Q: What does r²SCAN give for orthorhombic AlCa5SiSb (space group #46)?
A: The unit-cell volume is 934.1 Å³ and the number of atoms in the cell is 32.

Task: estimate the LDA result for MgZn4SeTe4 (space group Imm2).
Answer: unit-cell volume (20 atoms) 544.3 Å³ and volume per atom 27.22 Å³

Q: What does PET-OMat-S (machine-learned potential) give for rhombohedral Sc3HfRu8 intermetallic (space group #160)?
A: The unit-cell volume (hexagonal axes) is 589.6 Å³ and the number of atoms in the cell is 36.

Q: What does r²SCAN give for hexagonal BiTeF (space group #186)?
A: The unit-cell volume (Z = 2) is 167.4 Å³.

Q: What does r2SCAN+rVV10 give for monoclinic PuCs2I2Cl4 (space group #12)?
A: The unit-cell volume (18 atoms) is 664.9 Å³.

Task: estimate the PET-OMat-S+D3(BJ) (machine-learned potential) result for trigonal HgTe (mercury telluride) (space group #154).
Answer: unit-cell volume (Z = 3) 182.6 Å³

Task: estimate the SevenNet-l3i5 (machine-learned potential) result for rhombohedral NaNbO3 (sodium niobate) (space group #160).
Answer: unit-cell volume (hexagonal axes, Z = 3) 196.0 Å³

Q: What does GGA-PBE give for rhombohedral InAl5P5As (space group #146)?
A: The unit-cell volume (hexagonal axes) is 795.7 Å³ and the number of formula units Z is 3.

Task: estimate the PET-OMat-S (machine-learned potential) result for hexagonal yttrium nickel silicide YNiSi (space group #194).
Answer: unit-cell volume 109.1 Å³ and number of formula units Z 2

Q: What does MACE-MPA-0 (machine-learned potential) give for monoclinic Ta2O5 (tantalum pentoxide) (space group #12)?
A: The unit-cell volume (Z = 2) is 263.7 Å³ and the volume per atom is 18.84 Å³.

Q: What does GGA-PBE give for cubic barium zirconate?
A: The unit-cell volume is 75.37 Å³ and the number of formula units Z is 1.

Q: What does PET-OMat-S+D3(BJ) (machine-learned potential) give for tetragonal MnMg4STe4 (space group #82)?
A: The unit-cell volume is 599.0 Å³ and the number of formula units Z is 2.